Computed values

F6PdRh (P2_1/c)
functional: r2SCAN
magnetic moment: 0.00 μB/formula unit

Al2GaTe3 (C2/m)
functional: r2SCAN+D4
magnetic moment: 0.00 μB per formula unit

CuMn7O8 (P4/mmm)
functional: r2SCAN+rVV10
remark: not the ground state
net magnetic moment: 34.28 μB/formula unit

CoLaSb3 (Pbcm)
functional: r2SCAN
remark: the magnetic order is undecided
magnetic moment: 0.64 μB per formula unit

CrB-type GeY
functional: r2SCAN+rVV10
net moment: 0.00 μB per formula unit

Al2Fe3Ge (P4/mmm)
functional: HSE03
remark: doubtful: the cell isn't fully relaxed; another spin order may be lower
net magnetic moment: 7.46 μB per formula unit

lithium iron phosphate (LiFePO4) (I-4)
functional: HSE06
remark: another spin order may be lower
net moment per formula unit: 4.00 μB

F7KLu2 (Cmmm)
functional: r2SCAN
net magnetic moment per formula unit: 0.00 μB

Na3AlF6 (P21/c)
functional: r2SCAN
net moment: 0.00 μB per formula unit

Ru5Sc4Ta (P4/mmm)
functional: r2SCAN
net magnetic moment: 0.00 μB/formula unit

B6Be2O11 (P1)
functional: r2SCAN
magnetic moment: 0.00 μB/formula unit

CuPdV (P4/nmm)
functional: r2SCAN
net magnetic moment: 0.56 μB per formula unit

ScTaW2C4 (R-3m)
functional: r2SCAN
net moment: 0.00 μB/formula unit

Al5N3O3 (P31m)
functional: r2SCAN
net moment: 0.00 μB per formula unit

AlBe4Co (F-43m)
functional: r2SCAN
total spin moment: 0.00 μB/formula unit

Mn3GaN (Pm-3m)
functional: WC
magnetic moment: 2.74 μB per formula unit

manganese tetraborate (MnB4O7) (Cmcm)
functional: r2SCAN+U
net magnetic moment per formula unit: 0.00 μB

BLiTe2 (I-42d)
functional: HSE06
total spin moment per formula unit: 0.00 μB

Co5Fe3 (Pmm2)
functional: PBE
remark: another spin order may be lower
net magnetic moment per formula unit: 15.77 μB

BaMgGe (P4/nmm)
functional: r2SCAN
magnetic moment: 0.00 μB/formula unit

CCeCo2Ge (Cmcm)
functional: r2SCAN
remark: the magnetic order is undecided
magnetic moment: 0.00 μB per formula unit

AlCo5NbPt (Amm2)
functional: PBEsol
remark: another spin order may be lower
magnetic moment: 4.26 μB per formula unit

beta-manganese sulfide (F-43m)
functional: r2SCAN+rVV10
total spin moment: 0.00 μB/formula unit

CrFrTe2 (R-3m)
functional: PBEsol+SOC
remark: another spin order may be lower
magnetic moment per formula unit: 3.01 μB

AgCoNiO4 (P2_1/m)
functional: r2SCAN
total magnetic moment per formula unit: 0.00 μB

BLaN2 (Cmc2_1)
functional: r2SCAN+rVV10
net magnetic moment: 0.00 μB per formula unit

Cl16CuF16K7Sc8 (Fmm2)
functional: r2SCAN
net magnetic moment per formula unit: 0.00 μB

spinel MnO4V2
functional: r2SCAN+D3
remark: D3 may have made this false
magnetic moment: 3.00 μB/formula unit

Ca2CuS3 (P-6)
functional: PBE
remark: another spin order may be lower
magnetic moment: 0.98 μB per formula unit

K2Np3O12Pt (R-3m)
functional: r2SCAN
net magnetic moment: 1.00 μB per formula unit

CuNiP4 (P2/m)
functional: r2SCAN
total spin moment per formula unit: 0.00 μB

CrCs2F4 (I4/mmm)
functional: LDA
remark: not the ground state
total magnetic moment per formula unit: 0.00 μB